| Compound | Symmetry | Method | Remark | Formation enthalpy [eV/atom] |
|---|---|---|---|---|
| ZrScFe7 | Cm | WC | doubtful: it includes the strain energy of another functional's geometry | -0.13 |